First-principles data

## trigonal Cu2ScGaO4 (space group P-3m1, trigonal), Co substituting for Sc (Co_Sc), growth conditions giving the lowest defect formation energy
r²SCAN with HSE06 band edges results
formation energy (EF = Eg/2): -0.02 eV